Simulation summary

Within r²SCAN, monoclinic Ce6Pa4O19 in Cm is found to have a 5d-projected electron count per Ce site in the occupied bands of 1.2, a barycentre of the filled part of the Ce 5d band referenced to the Fermi energy of -5.49 eV, a 4f-projected electron count per Ce site in the occupied bands of 1.2, a barycentre of the filled part of the Ce 4f band referenced to the Fermi energy of -0.95 eV, a 6d-projected electron count per Pa site in the occupied bands of 1.5 and a barycentre of the filled part of the Pa 6d band referenced to the Fermi energy of -6.45 eV.
monoclinic NiCu2 in Cm was studied in r²SCAN, where its 3d-projected electron count per Ni site in the occupied bands equals 8.9, its barycentre of the filled part of the Ni 3d band referenced to the Fermi energy equals -1.61 eV, its 3d-projected electron count per Cu site in the occupied bands equals 9.8 and its barycentre of the filled part of the Cu 3d band referenced to the Fermi energy equals -2.98 eV.
Within r²SCAN, monoclinic Rb3NpO4(OH)2·H2O in P21/c is found to have a 2p-projected electron count per O site in the occupied bands of 4.7, an oxygen 2p band centre (filled states only, valence band top at zero) of -2.12 eV, a 1s-projected electron count per H site in the occupied bands of 0.3 and a hydrogen 1s band centre (filled states only, valence band top at zero) of -5.83 eV.
Within r²SCAN, SrSc2Pt3 in P4/mmm is found to have a 3d-projected electron count per Sc site in the occupied bands of 1.8, a barycentre of the filled part of the Sc 3d band referenced to the Fermi energy of -3.05 eV, a 5d-projected electron count per Pt site in the occupied bands of 9.1 and a barycentre of the filled part of the Pt 5d band referenced to the Fermi energy of -3.42 eV.
Within r²SCAN+U, triclinic BaMn3Ti18O38 in P-1 is found to have a 5p-projected electron count per Ba site in the occupied bands of 5.9, a barium 5p band centre (filled states only, valence band top at zero) of -12.72 eV, a 3d-projected electron count per Mn site in the occupied bands of 5.1, a manganese 3d band centre (filled states only, valence band top at zero) of -3.91 eV, a 3d-projected electron count per Ti site in the occupied bands of 1.9 and a titanium 3d band centre (filled states only, valence band top at zero) of -5.59 eV.
Within r²SCAN, hexagonal Mg2RuSn in P63/mmc is found to have a 4d-projected electron count per Ru site in the occupied bands of 8.0, a barycentre of the filled part of the Ru 4d band referenced to the Fermi energy of -1.73 eV, a 5s-projected electron count per Sn site in the occupied bands of 1.5, a barycentre of the filled part of the Sn 5s band referenced to the Fermi energy of -7.79 eV, a 5p-projected electron count per Sn site in the occupied bands of 3.3 and a barycentre of the filled part of the Sn 5p band referenced to the Fermi energy of -3.06 eV.
Within r²SCAN, SrLa2ThN4 in Fmm2 is found to have a 5f-projected electron count per Th site in the occupied bands of 0.6, a thorium 5f band centre (filled states only, valence band top at zero) of -1.20 eV, a 2p-projected electron count per N site in the occupied bands of 4.1 and a nitrogen 2p band centre (filled states only, valence band top at zero) of -1.38 eV.
Within r²SCAN, KAu4In6 in P-6m2 is found to have a 3p-projected electron count per K site in the occupied bands of 6.0, a barycentre of the filled part of the K 3p band referenced to the Fermi energy of -14.85 eV, a 5d-projected electron count per Au site in the occupied bands of 9.6, a barycentre of the filled part of the Au 5d band referenced to the Fermi energy of -4.96 eV, a 5s-projected electron count per In site in the occupied bands of 1.3 and a barycentre of the filled part of the In 5s band referenced to the Fermi energy of -5.29 eV.